Calculated properties

Cs2Ag2TiTe4 (space group C222); MACE-MPA-0 (machine-learned potential); volume of the unit cell 674.6 Å³; number of atoms in the cell 18; volume per atom 37.48 Å³
monoclinic Na2ZrCl6; r²SCAN; unit cell volume (Z = 2) 461.5 Å³